Calculated properties

[HSE06 with spin–orbit coupling] iridium diselenide (Pnma), electrons in the conduction band: Seebeck coefficient at 600 K (doping 1e+18 per cm³) = 38 μV/K, Seebeck coefficient at 600 K (doping 1e+19 per cm³) = 38 μV/K, Seebeck coefficient at 600 K (doping 1e+20 per cm³) = 34 μV/K, Seebeck coefficient at 600 K (doping 1e+21 per cm³) = -21 μV/K
[HSE06 with spin–orbit coupling] Ta3S5 (P1), holes: Seebeck coefficient at 600 K (doping 1e+18 per cm³) = 11 μV/K, Seebeck coefficient at 600 K (doping 1e+19 per cm³) = 18 μV/K, Seebeck coefficient at 600 K (doping 1e+20 per cm³) = 73 μV/K, Seebeck coefficient at 600 K (doping 1e+21 per cm³) = 51 μV/K
[HSE06 with spin–orbit coupling] cubic BTO, holes: Seebeck coefficient at 600 K (doping 1e+18 per cm³) = 822 μV/K, Seebeck coefficient at 600 K (doping 1e+19 per cm³) = 624 μV/K, Seebeck coefficient at 600 K (doping 1e+20 per cm³) = 426 μV/K, Seebeck coefficient at 600 K (doping 1e+21 per cm³) = 231 μV/K
[r2SCAN with spin–orbit coupling] SrMgB2O5 (P21/c), electrons: Seebeck coefficient at 600 K (doping 1e+18 per cm³) = -496 μV/K, Seebeck coefficient at 600 K (doping 1e+19 per cm³) = -300 μV/K, Seebeck coefficient at 600 K (doping 1e+20 per cm³) = -126 μV/K
[HSE06 with spin–orbit coupling] trigonal potassium lithium sulfate, holes: Seebeck coefficient at 600 K (doping 1e+18 per cm³) = 824 μV/K, Seebeck coefficient at 600 K (doping 1e+19 per cm³) = 625 μV/K, Seebeck coefficient at 600 K (doping 1e+20 per cm³) = 427 μV/K, Seebeck coefficient at 600 K (doping 1e+21 per cm³) = 229 μV/K
[HSE06 with spin–orbit coupling] Bi3InSn2Se8 (C2/m), holes: Seebeck coefficient at 600 K (doping 1e+18 per cm³) = -97 μV/K, Seebeck coefficient at 600 K (doping 1e+20 per cm³) = 174 μV/K, Seebeck coefficient at 600 K (doping 1e+21 per cm³) = 88 μV/K
[HSE06 with spin–orbit coupling] tricadmium silicate (P4/nmm), holes: Seebeck coefficient at 600 K (doping 1e+18 per cm³) = 783 μV/K, Seebeck coefficient at 600 K (doping 1e+19 per cm³) = 585 μV/K, Seebeck coefficient at 600 K (doping 1e+20 per cm³) = 389 μV/K, Seebeck coefficient at 600 K (doping 1e+21 per cm³) = 204 μV/K
[r2SCAN with spin–orbit coupling] LaAsO4 (I41/a), holes (remark: The holes are so heavy that they may hop rather than move in bands, which the calculation assumes): Seebeck coefficient at 600 K (doping 1e+18 per cm³) = 881 μV/K, Seebeck coefficient at 600 K (doping 1e+19 per cm³) = 683 μV/K, Seebeck coefficient at 600 K (doping 1e+20 per cm³) = 485 μV/K, Seebeck coefficient at 600 K (doping 1e+21 per cm³) = 287 μV/K
[HSE06 with spin–orbit coupling] Ca2TeO5 (C2/c), holes: Seebeck coefficient at 600 K (doping 1e+18 per cm³) = 700 μV/K, Seebeck coefficient at 600 K (doping 1e+19 per cm³) = 502 μV/K, Seebeck coefficient at 600 K (doping 1e+20 per cm³) = 307 μV/K, Seebeck coefficient at 600 K (doping 1e+21 per cm³) = 138 μV/K
[HSE06 with spin–orbit coupling] Sr4SnS5 (I4), holes: Seebeck coefficient at 600 K (doping 1e+18 per cm³) = 671 μV/K, Seebeck coefficient at 600 K (doping 1e+19 per cm³) = 473 μV/K, Seebeck coefficient at 600 K (doping 1e+20 per cm³) = 273 μV/K, Seebeck coefficient at 600 K (doping 1e+21 per cm³) = 61 μV/K
[HSE06 with spin–orbit coupling] cubic boron arsenide, holes: Seebeck coefficient at 600 K (doping 1e+18 per cm³) = 540 μV/K, Seebeck coefficient at 600 K (doping 1e+19 per cm³) = 345 μV/K, Seebeck coefficient at 600 K (doping 1e+20 per cm³) = 172 μV/K, Seebeck coefficient at 600 K (doping 1e+21 per cm³) = 62 μV/K
[r2SCAN with spin–orbit coupling] Pd(SO4)2 (C2/m), electrons in the conduction band (remark: The undoped crystal's own electrons and holes change the coefficient by 10 μV/K or more up to 10¹⁸ per cm³ at 900 K, and the second set's often at heavier doping and lower temperature too. Those values hang on the gap, and on giving electrons and holes the same relaxation time. r2SCAN usually makes a gap too narrow. HSE06 gives these bands a gap of 2.83 eV): Seebeck coefficient at 600 K (doping 1e+18 per cm³) = -752 μV/K, Seebeck coefficient at 600 K (doping 1e+19 per cm³) = -554 μV/K, Seebeck coefficient at 600 K (doping 1e+20 per cm³) = -357 μV/K, Seebeck coefficient at 600 K (doping 1e+21 per cm³) = -169 μV/K